- CsK$_{2}$GaBi$_{2}$ (space group Ibam): r²SCAN+rVV10 ⟨q$_{Bader}$⟩(Cs) 0.66 e, ⟨q$_{Bader}$⟩(K) 0.75 e, ⟨q$_{Bader}$⟩(Ga) 0.14 e, ⟨q$_{Bader}$⟩(Bi) -1.14 e
- V$_{2}$FeNi$_{9}$ (space group P4/mmm): r2SCAN ⟨q$_{Bader}$⟩(V) 1.15 e, ⟨q$_{Bader}$⟩(Fe) 0.55 e, ⟨q$_{Bader}$⟩(Ni) -0.32 e
- BaIn$_{2}$Al$_{2}$ (space group I4/mmm): r2SCAN ⟨q$_{Bader}$⟩(Ba) 1.21 e, ⟨q$_{Bader}$⟩(In) -0.67 e, ⟨q$_{Bader}$⟩(Al) 0.06 e
- Hg$_{3}$Tl (space group Pm$\bar{3}$m): r2SCAN ⟨q$_{Bader}$⟩(Hg) -0.11 e, ⟨q$_{Bader}$⟩(Tl) 0.34 e
- HoWO$_{4}$Br (space group P$\bar{1}$): r2SCAN ⟨q$_{Bader}$⟩(Ho) 2.26 e, ⟨q$_{Bader}$⟩(W) 3.01 e, ⟨q$_{Bader}$⟩(O) -1.14 e, ⟨q$_{Bader}$⟩(Br) -0.70 e
- MgCoP (space group Pnma): r2SCAN ⟨q$_{Bader}$⟩(Mg) 1.65 e, ⟨q$_{Bader}$⟩(Co) -0.27 e, ⟨q$_{Bader}$⟩(P) -1.38 e
- TaNb$_{2}$Se$_{4}$ (space group C2/m): r2SCAN ⟨q$_{Bader}$⟩(Ta) 1.54 e, ⟨q$_{Bader}$⟩(Nb) 1.18 e, ⟨q$_{Bader}$⟩(Se) -0.98 e
- SrCaLaBiO$_{6}$ (space group Pc): r2SCAN ⟨q$_{Bader}$⟩(Sr) 1.62 e, ⟨q$_{Bader}$⟩(Ca) 1.57 e, ⟨q$_{Bader}$⟩(La) 2.15 e, ⟨q$_{Bader}$⟩(Bi) 2.57 e, ⟨q$_{Bader}$⟩(O) -1.32 e
- Li2TlPS4 (space group I-42m): r2SCAN ⟨q$_{Bader}$⟩(Li) 0.90 e, ⟨q$_{Bader}$⟩(Tl) 0.62 e, ⟨q$_{Bader}$⟩(P) 1.56 e, ⟨q$_{Bader}$⟩(S) -1.00 e
- MnCo4Ga5 (space group P4/mmm): r2SCAN ⟨q$_{Bader}$⟩(Mn) 0.28 e, ⟨q$_{Bader}$⟩(Co) -0.33 e, ⟨q$_{Bader}$⟩(Ga) 0.21 e
- Zr2CoPt (space group Amm2): r2SCAN ⟨q$_{Bader}$⟩(Zr) 1.57 e, ⟨q$_{Bader}$⟩(Co) -1.19 e, ⟨q$_{Bader}$⟩(Pt) -1.95 e
- CsPtO$_{2}$ (space group Cmcm): r²SCAN+rVV10 ⟨q$_{Bader}$⟩(Cs) 0.87 e, ⟨q$_{Bader}$⟩(Pt) 1.04 e, ⟨q$_{Bader}$⟩(O) -0.95 e
- Th$_{4}$GeAsS$_{2}$ (space group P2/m): r²SCAN+rVV10 ⟨q$_{Bader}$⟩(Th) 1.77 e, ⟨q$_{Bader}$⟩(Ge) -1.94 e, ⟨q$_{Bader}$⟩(As) -1.82 e, ⟨q$_{Bader}$⟩(S) -1.66 e
- Y$_{3}$RuIn (space group Fmmm): r2SCAN ⟨q$_{Bader}$⟩(Y) 1.38 e, ⟨q$_{Bader}$⟩(Ru) -2.47 e, ⟨q$_{Bader}$⟩(In) -1.66 e
- Y$_{3}$AuIn$_{3}$ (space group C2/m): r2SCAN ⟨q$_{Bader}$⟩(Y) 1.62 e, ⟨q$_{Bader}$⟩(Au) -1.65 e, ⟨q$_{Bader}$⟩(In) -1.07 e
- Ag$_{3}$Au$_{7}$Sn$_{2}$ (space group P2/m): r2SCAN ⟨q$_{Bader}$⟩(Ag) 0.17 e, ⟨q$_{Bader}$⟩(Au) -0.30 e, ⟨q$_{Bader}$⟩(Sn) 0.78 e
- Y$_{2}$Co$_{3}$Ni (space group R$\bar{3}$m): r2SCAN ⟨q$_{Bader}$⟩(Y) 1.47 e, ⟨q$_{Bader}$⟩(Co) -0.68 e, ⟨q$_{Bader}$⟩(Ni) -0.90 e
- Rb$_{3}$IrO$_{6}$ (space group P4/mnc): r2SCAN ⟨q$_{Bader}$⟩(Rb) 0.89 e, ⟨q$_{Bader}$⟩(Ir) 2.70 e, ⟨q$_{Bader}$⟩(O) -0.89 e
- TaNbGe (space group Pnma): r2SCAN ⟨q$_{Bader}$⟩(Ta) 0.52 e, ⟨q$_{Bader}$⟩(Nb) 0.83 e, ⟨q$_{Bader}$⟩(Ge) -1.35 e
- MgPd$_{3}$As$_{2}$ (space group C2/m): r2SCAN ⟨q$_{Bader}$⟩(Mg) 1.64 e, ⟨q$_{Bader}$⟩(Pd) -0.34 e, ⟨q$_{Bader}$⟩(As) -0.31 e
- Ba$_{3}$Lu$_{2}$O$_{6}$ (space group I4/mmm): r2SCAN ⟨q$_{Bader}$⟩(Ba) 1.53 e, ⟨q$_{Bader}$⟩(Lu) 2.06 e, ⟨q$_{Bader}$⟩(O) -1.45 e
- SrCuZn(PO4)2 (space group P-1): r²SCAN+U ⟨q$_{Bader}$⟩(Sr) 1.71 e, ⟨q$_{Bader}$⟩(Cu) 1.30 e, ⟨q$_{Bader}$⟩(Zn) 1.42 e, ⟨q$_{Bader}$⟩(P) 3.87 e, ⟨q$_{Bader}$⟩(O) -1.52 e
- Fr3NbF7 (space group Cm): r2SCAN ⟨q$_{Bader}$⟩(Fr) 0.94 e, ⟨q$_{Bader}$⟩(Nb) 2.71 e, ⟨q$_{Bader}$⟩(F) -0.79 e
- ZnAlBS$_{4}$ (space group I$\bar{4}$): r2SCAN ⟨q$_{Bader}$⟩(Zn) 0.98 e, ⟨q$_{Bader}$⟩(Al) 2.34 e, ⟨q$_{Bader}$⟩(B) 1.66 e, ⟨q$_{Bader}$⟩(S) -1.24 e